Computed values

Calculations on monoclinic Hf₂Te(001) on trigonal BaMg₂P₂(0001) with r2SCAN+rVV10 (remark: this method failed a lab check: work of separation) yield a work of interfacial separation of 0.77 J/m^2.
Calculations on Fᵢ-O_{C} in 4H-silicon carbide in P6₃mc, No. 186 with DFT-HSE06 yield a (+1/0) level relative to the valence band maximum of 2.87 eV and a (+1/0) level's depth below the conduction band minimum of 0.27 eV.
With DFT-HSE06, we obtain for a RhAuCuZn(110) slab in F-43m, No. 216 (t_film = 6.4 Å) (remark: doubtful: it includes the strain energy of another functional's geometry) a specific surface energy of 1.44 J/m^2.
Calculations on Mg₃CdSe₂Te₂ in R3m, No. 160 with DFT-PBEsol (remark: doubtful) yield a relative permittivity εr (electronic contribution, averaged over directions) of 5.933 and a n∞ (orientational average) of 2.436.
Calculations on ordered Mg₀.₅Zn₀.₅Au₇ in P4/mmm, No. 123 with DFT-r2SCAN yield an atomic volume of 17.2 Å3/atom.
With r2SCAN+SOC, we obtain for a LaCuAlSi₂(100) slab in I-4m2, No. 119 (t_film = 4.1 Å) a work function φ of 3.85 eV.
Calculations on Y₃Ir in Cmcm, No. 63 with DFT-r2SCAN yield an atomic volume of 27.3 Å3/atom.
Calculations on Mg₄NiZn₃ in P4/mmm, No. 123 with BEEF-vdW yield a N(E) within ~0.2 eV of EF of 0.367 states/eV per atom.
Calculations on Li on Mg's site in dolomite CaMg(CO3)2 in R-3 with r2SCAN with HSE06 band edges (remark: further charges may be stable) yield an emission linewidth at 300 K for electron capture by the 0 charge state of 0.86 eV.
With r2SCAN+U and HSE06, we obtain for Na2CoGeO4 in Pc an optical dielectric constant of 2.81, an ε_ion of 3.09, a refractive index (RI) of 1.68, a birefringence of 0.024, a below-bandgap Fresnel reflectance of 0.064 and an electronic polarisability of 9.61 Å³ per formula unit.
Calculations on Sr₂CuRhO₆ in I4/m, No. 87 with DFT-r2SCAN yield a magnitude of e²qQ/h at the Cu site of 23.9 MHz, a highest NQR transition frequency for Cu of 12.0 MHz, an electric field gradient Vzz at Rh of 5.24 ×10²¹ V/m² and an electric field gradient asymmetry η at the rhodium nucleus of 0.00.
Calculations on Ba2EuCu3O7 in Pmmm with DFT-r2SCAN yield an atomic volume of 13.4 Å3/atom.